Formula	Symmetry	Method	Result
SrPd₄Zn₂Al	R3̄m, No. 166	r2SCAN meta-GGA	absorptive part of the interband relative permittivity at 3 eV 6.9; absorptive part of the interband relative permittivity at 5 eV 4.4
LaAuSb	P63/mmc	r2SCAN+rVV10	absorptive part of the interband relative permittivity at 0.5 eV 12; absorptive part of the interband relative permittivity at 0.75 eV 10; absorptive part of the interband relative permittivity at 1 eV 19; absorptive part of the interband relative permittivity at 1.25 eV 21; absorptive part of the interband relative permittivity at 1.5 eV 24; absorptive part of the interband relative permittivity at 2 eV 21
C₈H₄CuN₄NiS₄	P4₂/mmc, No. 131	r2SCAN+rVV10	absorptive part of the interband relative permittivity at 0.5 eV 0.37; absorptive part of the interband relative permittivity at 0.75 eV 0.17; absorptive part of the interband relative permittivity at 1 eV 0.10; absorptive part of the interband relative permittivity at 1.25 eV 2.4; absorptive part of the interband relative permittivity at 1.5 eV 5.5; absorptive part of the interband relative permittivity at 2 eV 1.1
Sr₄Pd₅PtP₆	Immm, No. 71	r2SCAN meta-GGA	absorptive part of the interband relative permittivity at 0.5 eV 27; absorptive part of the interband relative permittivity at 0.75 eV 25; absorptive part of the interband relative permittivity at 1 eV 19; absorptive part of the interband relative permittivity at 1.25 eV 12; absorptive part of the interband relative permittivity at 1.5 eV 14; absorptive part of the interband relative permittivity at 2 eV 9.9
LaRh₅Si₂	Immm, No. 71	r2SCAN meta-GGA	absorptive part of the interband relative permittivity at 3 eV 14; absorptive part of the interband relative permittivity at 5 eV 6.6
Ca₄Al₅	P6₃/mmc, No. 194	r2SCAN meta-GGA	absorptive part of the interband relative permittivity at 0.5 eV 50; absorptive part of the interband relative permittivity at 0.75 eV 44; absorptive part of the interband relative permittivity at 1 eV 30; absorptive part of the interband relative permittivity at 1.25 eV 29; absorptive part of the interband relative permittivity at 1.5 eV 25; absorptive part of the interband relative permittivity at 2 eV 21
Ru2Zn6Ge	C2/m	r2SCAN meta-GGA	absorptive part of the interband relative permittivity at 3 eV 14; absorptive part of the interband relative permittivity at 5 eV 12
MgCuAgAu	P4/nmm	r2SCAN meta-GGA	absorptive part of the interband relative permittivity at 3 eV 6.7; absorptive part of the interband relative permittivity at 5 eV 4.1
Ca₂Pd₆Ge	P3̄m1, No. 164	r2SCAN meta-GGA	absorptive part of the interband relative permittivity at 3 eV 11; absorptive part of the interband relative permittivity at 5 eV 5.2
Ti6BeSb2	P-62m	r2SCAN meta-GGA	absorptive part of the interband relative permittivity at 3 eV 14; absorptive part of the interband relative permittivity at 5 eV 7.9
LaRh₂GeN	Cmcm, No. 63	r2SCAN meta-GGA	absorptive part of the interband relative permittivity at 3 eV 9.2; absorptive part of the interband relative permittivity at 5 eV 6.9
Sc4Cu3Al	P4/mmm	r2SCAN meta-GGA	absorptive part of the interband relative permittivity at 0.5 eV 71; absorptive part of the interband relative permittivity at 0.75 eV 24; absorptive part of the interband relative permittivity at 1 eV 13; absorptive part of the interband relative permittivity at 1.25 eV 12; absorptive part of the interband relative permittivity at 1.5 eV 12; absorptive part of the interband relative permittivity at 2 eV 11
V₅CrAl₂	I4/mmm, No. 139	r2SCAN meta-GGA	absorptive part of the interband relative permittivity at 3 eV 21; absorptive part of the interband relative permittivity at 5 eV 7.2
Sc₆Co₂Si	Immm, No. 71	r2SCAN meta-GGA	absorptive part of the interband relative permittivity at 3 eV 14; absorptive part of the interband relative permittivity at 5 eV 7.8
Zr₆PdGe₂	P6̄2m, No. 189	r2SCAN meta-GGA	absorptive part of the interband relative permittivity at 0.5 eV 80; absorptive part of the interband relative permittivity at 0.75 eV 41; absorptive part of the interband relative permittivity at 1 eV 28; absorptive part of the interband relative permittivity at 1.25 eV 29; absorptive part of the interband relative permittivity at 1.5 eV 29; absorptive part of the interband relative permittivity at 2 eV 20
Th₃Co₃Sb₄	I4̄3d, No. 220	r2SCAN meta-GGA	absorptive part of the interband relative permittivity at 0.5 eV 29; absorptive part of the interband relative permittivity at 0.75 eV 21; absorptive part of the interband relative permittivity at 1 eV 13; absorptive part of the interband relative permittivity at 1.25 eV 12; absorptive part of the interband relative permittivity at 1.5 eV 16; absorptive part of the interband relative permittivity at 2 eV 16
Nb₁₂IrAu₃	Pmmm, No. 47	r2SCAN meta-GGA	absorptive part of the interband relative permittivity at 3 eV 17; absorptive part of the interband relative permittivity at 5 eV 9.5
YAu₄Bi	P6/mmm, No. 191	r2SCAN meta-GGA	absorptive part of the interband relative permittivity at 0.5 eV 75; absorptive part of the interband relative permittivity at 0.75 eV 63; absorptive part of the interband relative permittivity at 1 eV 31; absorptive part of the interband relative permittivity at 1.25 eV 30; absorptive part of the interband relative permittivity at 1.5 eV 28; absorptive part of the interband relative permittivity at 2 eV 17
Sr₆AgAu₅	Cmmm, No. 65	r2SCAN meta-GGA	absorptive part of the interband relative permittivity at 3 eV 5.9; absorptive part of the interband relative permittivity at 5 eV 4.4
Mo2OsB2	Pnnm	r2SCAN meta-GGA	absorptive part of the interband relative permittivity at 3 eV 18; absorptive part of the interband relative permittivity at 5 eV 15
La₂AgC₂	C2/c, No. 15	r2SCAN meta-GGA	absorptive part of the interband relative permittivity at 3 eV 6.0; absorptive part of the interband relative permittivity at 5 eV 6.2
RuZn7	Fm-3m	r2SCAN meta-GGA	absorptive part of the interband relative permittivity at 3 eV 23; absorptive part of the interband relative permittivity at 5 eV 8.5
La₄AgN	Pmmn, No. 59	r2SCAN meta-GGA	absorptive part of the interband relative permittivity at 0.5 eV 67; absorptive part of the interband relative permittivity at 0.75 eV 40; absorptive part of the interband relative permittivity at 1 eV 27; absorptive part of the interband relative permittivity at 1.25 eV 23; absorptive part of the interband relative permittivity at 1.5 eV 17; absorptive part of the interband relative permittivity at 2 eV 13
Sr₃Mg₂Al₇	R3̄m, No. 166	r2SCAN meta-GGA	absorptive part of the interband relative permittivity at 3 eV 13; absorptive part of the interband relative permittivity at 5 eV 3.4